When Bi3Cl2O4Tl (space group P4/mmm, tetragonal) is calculated with DFT-HSE06, the calculated energy gap is 0.86 eV.

When B2NP (space group P-4m2, tetragonal) (-1.5% biaxial strain parallel to (001)) is calculated with DFT-PBEsol, the calculated energy gap is 0.92 eV.